Computed values

Within DFT-PBEsol, cubic LaFeO₃ [Pm3̄m, #221] (remark: doubtful) is found to have a unit cell volume (5 atoms) of 54.97 Å³ and a volume per atom of 10.99 Å³. ZrO2 [Pca21] was studied in SevenNet-0 (machine-learned potential), where its cell volume (Z = 4) equals 141.4 Å³. Within DFT (LDA), MgHg₃S₂Te₂ [R3m, #160] is found to have a unit-cell volume (hexagonal axes) of 688.8 Å³ and a number of atoms in the cell of 24. Y2AlGaO6 [R3] was studied in MACE-MPA-0 (machine-learned potential), where its cell volume (hexagonal axes) equals 362.9 Å³, its number of formula units Z equals 3 and its volume per atom equals 12.10 Å³. Li₃VO₃ [Fmm2, #42] was studied in PBE+U, where its conventional cell volume equals 1184 Å³ and its number of formula units Z equals 16. Within HSE06+D3, C6H12 [P21/c] is found to have a volume of the conventional unit cell of 545.7 Å³ and a number of formula units Z of 4. Within WC, Ti4O [Pm-3m] is found to have a volume of the unit cell (5 atoms) of 69.80 Å³. Within hybrid DFT (HSE06), LaYRh₂ [Pm, #6] is found to have a volume of the conventional unit cell of 88.61 Å³ and a number of atoms in the cell of 4.